Calculations on Bi3SnAu3 (space group R-3) with r²SCAN+rVV10 yield a plasma frequency of 3.86 eV, a rms Fermi velocity of 6.03 ×10⁵ m/s, a resistivity times mean free path of 21.3 ×10⁻¹⁶ Ω m², a lowest plasma frequency of 3.76 eV, a highest plasma frequency of 3.90 eV and a resistivity times mean free path along best axis of 21.0 ×10⁻¹⁶ Ω m².
Calculations on Ga2PdNb (space group P4/mmm) with r²SCAN yield a mean interband ε2 from 800 to 2500 nm of 31.
With r²SCANh, we obtain for a neutral lead vacancy defect (VPb) in PbCs2Cl2At2 (space group I4/mmm) (35-atom cell) (remark: doubtful) a net spin moment of the cell of 2 μB.
With r²SCAN+rVV10, we obtain for Fd-3m ZnGa2O4(100) on Pnnm FeSe2(101) a shortest distance across of 1.96 Å and an interface dipole of 0.47 eV.
With SevenNet-l3i5+D3(BJ) (machine-learned potential), we obtain for CdZn2TeO6 (space group R3) a bulk modulus of 142 GPa.
With PBEsol, we obtain for a (101)-oriented surface of Fe2GdB2 (space group I4/mmm) (10.0 Å film) a surface energy of 2.71 J/m2.
With HSE06, we obtain for GaScY2N4 (space group Pmmm) (on the lattice of Y2ScInN4) a calculated smallest direct gap of 1.400 eV.
With r²SCAN, we obtain for Mg4Sc5La (space group P4/mmm) an electrons outside the atoms per formula unit of 0.09.
Calculations on CaMgPH (space group R-3m) with PBEsol yield a lowest optical phonon at the zone centre (negative if imaginary) of 126.8 cm⁻¹.
With r²SCAN, we obtain for L21 AlVCo2 (temperature: 300) a share of the heat-carrying phonons' scattering that is by four-phonon collisions at 300 K by the Boltzmann equation in r2SCAN of 8.0 % and a free path beyond which half of the heat is carried at 300 K by the Boltzmann equation in r2SCAN of 69.1 nm.
Calculations on the 119Sn Mössbauer resonance in Sn2Gd (space group Cmcm) with r²SCAN yield a mean isomer shift against CaSnO3 or SnO2 of 2.17 mm/s.
Calculations on Ni4LaSi (space group Cmmm) with r²SCAN yield a volume of 14.1 Å³/atom.
With r²SCAN, we obtain for Sr3Zn2Al4 (space group P-6m2) a unscreened plasma energy of free electrons of 3.55 eV, a least unscreened plasma energy over polarisations of 3.30 eV, a lowest plasmon of 11.53 eV, a plasmonic quality −ε1/ε2 at 633 nm of 0.25, a sunlight absorbed by an opaque piece of 41 % and a daylight through a 10 nm film of 36 %.
Calculations on CrAg3O6 (space group Cmc21) with r²SCAN yield a mean Bader charge (Ag) of 1.05 e, a mean Bader charge (Cr) of 2.14 e and a mean Bader charge (O) of -0.88 e.
With HSE06 with spin–orbit coupling, we obtain for electron transport in Ba3BN3 (space group P4/mmm) a Seebeck coefficient at 600 K (doping 1e+18 per cm³) of -504 μV/K, a Seebeck coefficient at 600 K (doping 1e+19 per cm³) of -308 μV/K, a Seebeck coefficient at 600 K (doping 1e+20 per cm³) of -135 μV/K and a Seebeck coefficient at 600 K (doping 1e+21 per cm³) of -75 μV/K.
Calculations on Co on Nd's site in KNdS2 (space group R-3m) with r²SCAN+rVV10 with HSE06 band edges yield a zero phonon line (electron capture at charge 0) of 2.15 eV, a relaxation energy (electron capture at charge 0) of 0.67 eV, a mean phonon energy (electron capture at charge 0) of 21 meV, a lower bound on the Huang Rhys factor (electron capture at charge 0) of 31.4, a classical barrier to nonradiative capture (electron capture at charge 0) of 0.82 eV and an emission peak if radiative (electron capture at charge 0) of 1.48 eV.